DFT results

Formula; Space group; Case; Theory; Remark; Result
Ca2Pd3P; R-3m; -; r2SCAN; -; "main component Vzz of the EFG tensor at Ca -0.87 ×10²¹ V/m²; quadrupole asymmetry parameter for calcium 0.00; absolute value of the nuclear quadrupole coupling constant of calcium 0.857 MHz; highest NQR transition frequency for Ca 0.184 MHz; main component Vzz of the EFG tensor at P 3.51 ×10²¹ V/m²; quadrupole asymmetry parameter for phosphorus 0.00"
SrCa2LaAu4(0001) surface; R-3m; a half-occupied layer of Au termination above Sr and, on the other side, a half-occupied layer of Au termination above Ca; r2SCAN; -; "mean specific surface energy 0.70 J/m2; average isotropic surface stress (positive = tensile) 0.9 N/m"
Nb5Ag; Cmmm; +3% uniaxial strain along [100]; HSEsol; -; electronic density of states near the Fermi level (within about 0.2 eV) 0.683 states/eV per atom
C10H11N3O2; P-1; -; r2SCAN+rVV10; -; "NN H–N separation 1.01 angstrom; NN C–H separation 1.08 angstrom; NN C–N separation 1.16 angstrom; NN O–N separation 1.23 angstrom; C–C nearest-neighbor distance 1.37 angstrom"
Fe7Ga; I4/mmm; -; MACE-MPA-0 (machine-learned potential); -; "elastic stiffness c44 121.0 GPa; Poisson's ratio from the Hill-averaged bulk and shear moduli 0.305; longitudinal sound speed in the polycrystalline material 6.069 km s⁻¹; transverse wave speed cT in a polycrystalline solid 3.212 km s⁻¹; Debye characteristic temperature from elastic data 465.7 K"
Zn2GeSiN4; P21; -; r2SCAN; -; "electron Fröhlich parameter αe 0.613; e⁻ polaron binding energy 54 meV; conduction-band polaron mass 0.31 m_0; average ħω_LO 88 meV"
RbW3Cl9; P-3; -; r2SCAN+U; -; W-site μ_spin magnitude (incl. SOC) 1.53 μ_B
Y5RuPt2; Pbam; -; r2SCAN; -; "DOS at the Fermi level (SOC included) 0.59 per eV per atom; binding energy per atom relative to free atoms (SOC included) 5.41 eV atom⁻¹"
AgZn3Ga; Cmcm; -; r2SCAN; metallic, and in good metals electrons carry most of the heat; "Pugh ratio (K/G) 2.21; longitudinal sound velocity 4.15 km s⁻¹; transverse sound velocity 2.20 km s⁻¹; Debye sound velocity vD 2.46 km s⁻¹; Debye temperature 293 K; κ_min 0.76 W m⁻¹ K⁻¹"
Ca2Sn(001)/HfS2(0001); -; -; r2SCAN+rVV10; -; "ideal work of separation 0.95 J/m2; closest atomic contact across the interface 2.71 angstrom; interface dipole (ID) -2.31 eV"
BeSnP2; I-42d; -; r2SCAN+rVV10; -; "aa component of the lattice thermal conductivity tensor at 300 K (BTE with r2SCAN force constants) 36.43 W m⁻¹ K⁻¹; b-axis lattice thermal conductivity at 300 K from the Boltzmann transport equation with r2SCAN 36.43 W m⁻¹ K⁻¹; κL along c at 300 K (r2SCAN-BTE) 32.57 W m⁻¹ K⁻¹; r2SCAN BTE mean free path Λ50 at 50% thermal conductivity accumulation at 300 K 414.6 nm; r2SCAN-BTE orientationally averaged lattice thermal conductivity at 300 K in the isotopically pure limit 41.46 W m⁻¹ K⁻¹; relative weight of four-phonon processes in the scattering of heat-conducting phonons at 300 K (r2SCAN Boltzmann transport) 7.0 %"
ordered BeTe0.75Se0.25; P-4m2; N_{Se} center, in the growth that favours it most; r2SCAN with HSE06 band edges; -; "defect formation energy of the 0 charge state for EF at the valence band edge 2.71 eV; defect formation energy of the -1 charge state for EF at the valence band edge 2.81 eV"
Ag2CdSnTe2Se2; C2; -; HSE06; -; calculated smallest direct gap 0.79 eV
Ta6Mo; R-3m; -; r2SCAN; -; "unscreened Drude plasma energy 6.59 eV; lowest bare plasma energy over all polarisations 6.36 eV; lowest plasmon energy 22.55 eV; negative of the ratio of the real to the imaginary part of the permittivity at 633 nm 0.05; solar energy absorption of an opaque layer 33 %; visible transmittance T_vis at a film thickness of 10 nm 30 %"
K2ZrSi3O9; P63/m; F_{O} center, site 12i at 0.02 0.76 0.62; r2SCAN with HSE06 band edges; -; "(-/+) transition level above the valence band 5.13 eV; (-/+) transition level below the conduction band 1.55 eV"
trirutile-type NiTa2O6; -; -; r2SCAN+U, with HSE06's ε∞; -; "highest Γ-point phonon frequency including LO–TO splitting 886 cm⁻¹; largest principal refractive index 2.26"
Tl3MgNi2F9; P-3m1; -; r2SCAN+U; -; "effective mass of conduction electrons within the a–b plane 1.7 m_0; electron effective mass along the c axis 2.0 m_0"
AuSn4(010)/RuTe2(100); -; -; r2SCAN+rVV10; -; "closest atomic contact across the interface 2.67 angstrom; interface dipole (ID) -0.512 eV"
Fe2VBr8; C2/m; -; r2SCAN+U+rVV10; -; "number of 3d electrons per iron atom in filled states 6.0; centroid of the occupied Fe 3d PDOS (E_VBM = 0) -6.13 eV; number of 3d electrons per vanadium atom in filled states 3.6; centroid of the occupied V 3d PDOS (E_VBM = 0) -1.12 eV; number of 4p electrons per bromine atom in filled states 5.4; centroid of the occupied Br 4p PDOS (E_VBM = 0) -2.55 eV"
Y2Ti2O5S2; I4/mmm; holes; HSE06 + spin-orbit coupling; -; "thermoelectric power (TEP) at 900 K with doping of 1e+18 per cubic centimetre 689 μV/K; thermoelectric power (TEP) at 900 K with doping of 1e+19 per cubic centimetre 492 μV/K; thermoelectric power (TEP) at 900 K with doping of 1e+20 per cubic centimetre 301 μV/K; thermoelectric power (TEP) at 900 K with doping of 1e+21 per cubic centimetre 156 μV/K"
La2Ir3ZnSb4; P-4m2; -; r2SCAN; -; "main component Vzz of the EFG tensor at La -3.39 ×10²¹ V/m²; quadrupole asymmetry parameter for lanthanum 0.17; absolute value of the nuclear quadrupole coupling constant of lanthanum 16.9 MHz; highest NQR transition frequency for La 3.60 MHz; main component Vzz of the EFG tensor at Zn -3.49 ×10²¹ V/m²; quadrupole asymmetry parameter for zinc 0.00"
Y(HF)(BF4)2F; P21/m; -; r2SCAN; -; Eg (r2SCAN, no SOC) 8.69 eV
VSbS3; Pnma; 121Sb Mössbauer spectrum; r2SCAN+rVV10; -; "Sb isomer shift relative to InSb -5.49 mm/s; Sb quadrupole coupling constant 10.51 mm/s; main component Vzz of the EFG tensor at Sb -24.0 ×10²¹ V/m²; quadrupole asymmetry parameter for antimony 0.26"
Ag2PbSiO4; I-4; at 12 GPa; HSE06; -; volume per atom 13.1 Å³/atom
EuC2; I4/mmm; +1% biaxial strain in the (001) plane; r2SCAN; -; lowest zone-center optical phonon frequency (negative if imaginary) 215.1 cm⁻¹
NiRhPd2; P4/mmm; -; r2SCAN + spin-orbit coupling; -; spin magnetization μ₀M 0.63 T
K3TmBi2S6; C2/m; -; r2SCAN+rVV10; -; "hole effective mass along the b axis 0.63 m_0; hole effective mass along a 0.67 m_0"
Ca11Pt4In9; Cmmm; neutral Vac_{Ca} center; r2SCAN; -; change in total cell magnetization due to one vacancy 0.00 μ_B
TiTaCr4; F-43m; +2% biaxial strain in the (110) plane; r2SCAN; -; volume per atom 13.7 Å³/atom
SrB2O4; P21/c; at 600 K; r2SCAN; -; "50% thermal conductivity accumulation frequency at 100 nm grain size 109 cm⁻¹; 90% thermal conductivity accumulation frequency at 100 nm grain size 645 cm⁻¹"
TlGdSe2; R-3m; -; r2SCAN+rVV10; -; "main component Vzz of the EFG tensor at Se 2.63 ×10²¹ V/m²; quadrupole asymmetry parameter for selenium 0.01"
CsRb2At3; P-3m1; +0.5% biaxial strain in the (0001) plane; r2SCAN; -; εzz (z normal to the (0001) plane) -0.618 %